Calculations on ZnIn2Te4 in I-4 (at 600 K) with r2SCAN+rVV10 yield a lattice thermal conductivity along the a axis within a single 100 nm grain of 1.2 W/m-K, a phonon thermal conductivity in the b direction inside one 100 nm grain of 1.2 W/m-K and a single-grain lattice thermal conductivity κ_l (c axis, 100 nm grain) of 1.1 W/m-K.
Calculations on ordered Mg2Sn0.5Si0.5 in R-3m, #166 (T = 300 K) with r2SCAN meta-GGA yield a lattice thermal conductivity along the a axis within a single 100 nm grain of 3.9 W/m-K, a phonon thermal conductivity in the b direction inside one 100 nm grain of 3.9 W/m-K and a single-grain lattice thermal conductivity κ_l (c axis, 100 nm grain) of 2.7 W/m-K.
With r2SCAN meta-GGA, we obtain for MgGaCrS4 in Imma, #74 (T = 600 K) a lattice thermal conductivity along the a axis within a single 100 nm grain of 2.2 W/m-K, a phonon thermal conductivity in the b direction inside one 100 nm grain of 2.4 W/m-K and a single-grain lattice thermal conductivity κ_l (c axis, 100 nm grain) of 2.2 W/m-K.
With r2SCAN meta-GGA, we obtain for CaMg3O4 in Cmmm, #65 (T = 600 K) a lattice thermal conductivity along the a axis within a single 100 nm grain of 5.4 W/m-K, a phonon thermal conductivity in the b direction inside one 100 nm grain of 5.4 W/m-K and a single-grain lattice thermal conductivity κ_l (c axis, 100 nm grain) of 5.8 W/m-K.
With r2SCAN+U, we obtain for SrZnMn(PO4)2 in P-1, #2 (T = 600 K) a lattice thermal conductivity along the a axis within a single 100 nm grain of 1.4 W/m-K, a phonon thermal conductivity in the b direction inside one 100 nm grain of 1.2 W/m-K and a single-grain lattice thermal conductivity κ_l (c axis, 100 nm grain) of 1.2 W/m-K.
Calculations on LaYS3 in Pnma (at 600 K) with r2SCAN meta-GGA yield a lattice thermal conductivity along the a axis within a single 100 nm grain of 1.0 W/m-K, a phonon thermal conductivity in the b direction inside one 100 nm grain of 1.7 W/m-K and a single-grain lattice thermal conductivity κ_l (c axis, 100 nm grain) of 0.82 W/m-K.
With r2SCAN meta-GGA, we obtain for BiTiRuO6 in P312, #149 (T = 300 K) a lattice thermal conductivity along the a axis within a single 100 nm grain of 2.4 W/m-K, a phonon thermal conductivity in the b direction inside one 100 nm grain of 2.4 W/m-K and a single-grain lattice thermal conductivity κ_l (c axis, 100 nm grain) of 1.8 W/m-K.
With r2SCAN+U, we obtain for calcium ferrite (CaFe2O4) (T = 600 K) a lattice thermal conductivity along the a axis within a single 100 nm grain of 2.7 W/m-K, a phonon thermal conductivity in the b direction inside one 100 nm grain of 4.7 W/m-K and a single-grain lattice thermal conductivity κ_l (c axis, 100 nm grain) of 2.7 W/m-K.
With r2SCAN+U, we obtain for BaCrAsO6 in P312, #149 (T = 300 K) a lattice thermal conductivity along the a axis within a single 100 nm grain of 4.5 W/m-K, a phonon thermal conductivity in the b direction inside one 100 nm grain of 4.5 W/m-K and a single-grain lattice thermal conductivity κ_l (c axis, 100 nm grain) of 2.0 W/m-K.
Calculations on Sc3C4 in P4/mnc, #128 (T = 300 K) with r2SCAN meta-GGA (remark: metallic, and in good metals electrons carry most of the heat; the lattice part leaves out scattering by electrons, so may be too high) yield a lattice thermal conductivity along the a axis within a single 100 nm grain of 5.7 W/m-K, a phonon thermal conductivity in the b direction inside one 100 nm grain of 5.7 W/m-K and a single-grain lattice thermal conductivity κ_l (c axis, 100 nm grain) of 3.4 W/m-K.
With r2SCAN meta-GGA, we obtain for perovskite KCuF3 in I4/mcm (at 300 K) a lattice thermal conductivity along the a axis within a single 100 nm grain of 1.6 W/m-K, a phonon thermal conductivity in the b direction inside one 100 nm grain of 1.6 W/m-K and a single-grain lattice thermal conductivity κ_l (c axis, 100 nm grain) of 2.4 W/m-K.
Calculations on Sr3MnTiO7 in I4mm, #107 (T = 300 K) with r2SCAN+U yield a lattice thermal conductivity along the a axis within a single 100 nm grain of 5.7 W/m-K, a phonon thermal conductivity in the b direction inside one 100 nm grain of 5.7 W/m-K and a single-grain lattice thermal conductivity κ_l (c axis, 100 nm grain) of 2.3 W/m-K.
Calculations on ScSiTe3 in P-31m, #162 (T = 600 K) with r2SCAN+rVV10 yield a lattice thermal conductivity along the a axis within a single 100 nm grain of 2.3 W/m-K, a phonon thermal conductivity in the b direction inside one 100 nm grain of 2.3 W/m-K and a single-grain lattice thermal conductivity κ_l (c axis, 100 nm grain) of 0.46 W/m-K.
Calculations on AuCrSe4 in P2/m, #10 (T = 600 K) with r2SCAN meta-GGA yield a lattice thermal conductivity along the a axis within a single 100 nm grain of 1.6 W/m-K, a phonon thermal conductivity in the b direction inside one 100 nm grain of 8.0 W/m-K and a single-grain lattice thermal conductivity κ_l (c axis, 100 nm grain) of 2.3 W/m-K.
With r2SCAN meta-GGA, we obtain for Cu2Mg(PO4)2 in P1, #1 (T = 600 K) a lattice thermal conductivity along the a axis within a single 100 nm grain of 2.8 W/m-K, a phonon thermal conductivity in the b direction inside one 100 nm grain of 2.0 W/m-K and a single-grain lattice thermal conductivity κ_l (c axis, 100 nm grain) of 2.5 W/m-K.
Calculations on Li2HgGeSe4 in I-42m, #121 (T = 300 K) with r2SCAN+rVV10 yield a lattice thermal conductivity along the a axis within a single 100 nm grain of 1.4 W/m-K, a phonon thermal conductivity in the b direction inside one 100 nm grain of 1.4 W/m-K and a single-grain lattice thermal conductivity κ_l (c axis, 100 nm grain) of 0.83 W/m-K.